Computed values

Formula, Symmetry, Case, Method, Result
tetragonal GeS2, #137, "neutral Ge vacancy (VGe), Ge-rich", r2SCAN+rVV10, change of net moment 0.0 μB
tetragonal AgPd2Ca3, #123, -, PBEsol, formation energy -0.52 eV/atom
orthorhombic AlFeF5, #71, -, HSE06, calculated band gap 4.61 eV
rhombohedral Au4CuMg2La, #166, -, r2SCAN, states at Fermi level with spin-orbit coupling 0.43 per eV per atom